DFT results

Calculations on F2Mn (Pbcn) with r2SCAN+U with spin-orbit coupling yield a canting angle of 0.03 ° and a weak moment per magnetic atom of 0.002 μB.